* Al5CoPtTa (Pmm2): DFT-HSE06 volume 14.4 Å³/atom
* Ca3N3Rh (Cmcm): DFT-r2SCAN shear modulus 53.2 GPa, Young's modulus 135 GPa, Poisson ratio 0.27, density 4.05 g/cm³, hydrostatic bulk modulus 95.0 GPa, universal anisotropy index 0.38
* MgGeSb2 (I-42d): r2SCAN and r2SCAN+rVV10 static dielectric constant 14.4
* Cl2HgPb2S2 (C2/m): DFT-HSE06 shortest distance from Cl to its first shell of neighbours 2.972 Å, longest distance from Cl to its first shell of neighbours 3.746 Å
* BrCs4FH2 (Imma): r2SCAN+rVV10 energy above hull 64 meV/atom, cohesive energy 2.60 eV/atom, density 3.85 g/cm³
* LiMgO2Rb (C2/m): DFT-r2SCAN net magnetic moment 0.00 μB/atom
* CaMnO4Si (Cmcm): r2SCAN+U Neel temperature 33 K, mean field temperature 45 K, Curie Weiss temperature -61 K, magnon bandwidth 5.4 meV, fastest magnon speed 2.4 km/s, slowest magnon speed 1.6 km/s; vs experiment: CaMnO4Si (Pnma): Néel temperature 9 K
* AlIn2Se2Te (Cm), (001)-plane biaxial strain: -1%: DFT (LDA) mean electron effective mass 0.13 m_e
* CuDyGe (P63mc), electrons: DFT-HSE06 Seebeck coefficient at 900 K (doping 1e+18 per cm³) -35 μV/K, Seebeck coefficient at 900 K (doping 1e+19 per cm³) -36 μV/K, Seebeck coefficient at 900 K (doping 1e+20 per cm³) -37 μV/K, Seebeck coefficient at 900 K (doping 1e+21 per cm³) -41 μV/K
* Mg3HfZr (P63mc): DFT-r2SCAN reflectance (450 nm) 62 %, reflectance (550 nm) 65 %, reflectance (633 nm) 66 %, reflectance (650 nm) 67 %
* C9H5BrO2 (P21): r2SCAN+rVV10 elastic constant (C46) 0.3 GPa
* HfNbS4 (C2/m): r2SCAN+rVV10 interband ε2 (0.5 eV) 3.0, interband ε2 (0.75 eV) 1.4, interband ε2 (1 eV) 1.1, interband ε2 (1.25 eV) 1.8, interband ε2 (1.5 eV) 4.7, interband ε2 (2 eV) 8.6
* MgB2C4 (C2/c): DFT-r2SCAN bulk modulus 163 GPa
* WO3 (Fd-3m): G₀W₀@r2SCAN least direct gap by G0W0 from r2SCAN 4.16 eV, excess of the least direct gap over the band gap by G0W0 from r2SCAN 0.29 eV; vs experiment: WO3 (P21/c): smallest direct gap 3.5 eV (direct optical gap, photoelectrochemical)
* AlCOSc (R-3m): a fit to the RPA's screening (on r2SCAN's bands) inverse range of the screening 1.38 Å⁻¹
* Cu2MgSnTe4 (I-4), Sn_Mg defect: r2SCAN+rVV10 with HSE06 band edges (remark: further charges may be stable) emission width at 300 K (electron capture at charge +2) 0.21 eV